Simulation summary

Within PET-OMat-S (machine-learned potential), CuAu-ordered Ga2AsSb (P-4m2) is found to have a cell volume of 107.5 Å³ and a number of formula units Z of 1.
Within r²SCAN+rVV10, HgIn₄Se₃ (#31) is found to have a unit-cell volume (Z = 2) of 515.7 Å³ and a volume per atom of 32.23 Å³.